Computed values

r2SCAN with HSE06 band edges gives Mg on Ca's site in CaF2 in Pnma (remark: further charges may be stable) a (+1/0) donor level above the valence band of 2.20 eV, a (+1/0) donor level below the conduction band of 7.82 eV, a (0/−2) transition level above the valence band of 9.26 eV and a (0/−2) transition level below the conduction band of 0.76 eV.

r²SCAN predicts that a Si dopant on an Al site complexed with a Si dopant on an Al site in wurtzite aluminium nitride has a (+2/0) transition level above the valence band of 4.24 eV.

HSE06 predicts that Pt on Na's site in Na2PtH6 in Fm-3m has a (+1/0) donor level above the valence band of 2.59 eV, a (+1/0) donor level below the conduction band of 2.02 eV, a (0/−1) acceptor level above the valence band of 3.19 eV, a (0/−1) acceptor level below the conduction band of 1.42 eV, a (−1/−2) double acceptor level above the valence band of 4.57 eV and a (−1/−2) double acceptor level below the conduction band of 0.04 eV.

HSE06 gives a Zn dopant on a Sc site in discandium trisulfide in No. 70 (16g (0.12, 0.12, 0.04)) a (+1/−1) transition level above the valence band of 0.48 eV and a (+1/−1) transition level below the conduction band of 1.51 eV.